1. BO$_3$Tl(010) surface (C2/c): HSE06, as a correction to r2SCAN+rVV10 (remark: about 0.6 eV less on a face of like energy; the crystal distorts in a learned potential) ionization energy of the lowest-energy surface (HSE06) 8.05 eV, surface HSE06 electron affinity 5.48 eV